Computed values

hexagonal La$_{2}$O$_{2}$S by r²SCAN+rVV10 -> net magnetic moment 0.00 μB/formula unit
Hf$_{7}$Co$_{2}$Bi$_{2}$ (space group Imm2) by DFT (r2SCAN) -> total magnetic moment per formula unit 0.00 μB
NiInGe (space group R-3m) by DFT (r2SCAN) -> total spin moment 0.00 μB per formula unit
KGeIO6 (space group P312) by DFT (r2SCAN) -> total spin moment 0.00 μB per formula unit